CuGeSiP3 [Cm] | HSE06 + spin-orbit coupling | intrinsic carrier density at 300 K: 1.5e+16 cm⁻³ | intrinsic carrier density at 600 K: 1.7e+18 cm⁻³ | intrinsic carrier density at 900 K: 1.1e+19 cm⁻³
Ag2MgSnTe4 [I-42m] | HSE06 + spin-orbit coupling | intrinsic carrier density at 600 K: 2.5e+16 cm⁻³ | intrinsic carrier density at 900 K: 5.6e+17 cm⁻³
HgIn₄As₄Se [R3m, #160] | HSE06 + spin-orbit coupling | intrinsic carrier density at 300 K: 1.3e+16 cm⁻³ | intrinsic carrier density at 600 K: 3.6e+17 cm⁻³ | intrinsic carrier density at 900 K: 1.6e+18 cm⁻³
Ba₃Ga₂O₆ [I4/mmm, #139] | r2SCAN + spin-orbit coupling | intrinsic carrier density at 900 K: 2.4e+16 cm⁻³
HgGeS [Pmmn] | r2SCAN + spin-orbit coupling (remark: The undoped crystal's own electrons and holes change the coefficient by 10 μV/K or more up to 10²⁰ per cm³ at 300 K, up to 10²⁰ at 600 K and up to 10²⁰ at 900 K, and the second set's often at heavier doping and lower temperature too. Those values, of which some even have their sign reversed, hang on the overlap, and on giving electrons and holes the same relaxation time. r2SCAN can close a real gap. HSE06 gives these bands no gap) | intrinsic carrier density at 300 K: 1.4e+20 cm⁻³ | intrinsic carrier density at 600 K: 1.6e+20 cm⁻³ | intrinsic carrier density at 900 K: 1.9e+20 cm⁻³
SrAg₂O₄ [I4₁/a, #88] | r2SCAN + spin-orbit coupling (remark: The undoped crystal's own electrons and holes change the coefficient by 10 μV/K or more up to 10¹⁹ per cm³ at 900 K, and the second set's often at heavier doping and lower temperature too. Those values hang on the gap, and on giving electrons and holes the same relaxation time. r2SCAN usually makes a gap too narrow. HSE06 gives these bands a gap of 2.47 eV; The holes are so heavy that they may hop rather than move in bands, which the calculation assumes) | intrinsic carrier density at 900 K: 4.9e+17 cm⁻³
Li₂Sb [P6̄2c, #190] | HSE06 + spin-orbit coupling | intrinsic carrier density at 300 K: 8.1e+20 cm⁻³ | intrinsic carrier density at 600 K: 8.2e+20 cm⁻³ | intrinsic carrier density at 900 K: 8.3e+20 cm⁻³
Bi₃SeS₃ [P2₁/m, #11] | HSE06 + spin-orbit coupling | intrinsic carrier density at 300 K: 1.6e+21 cm⁻³ | intrinsic carrier density at 600 K: 1.6e+21 cm⁻³ | intrinsic carrier density at 900 K: 1.7e+21 cm⁻³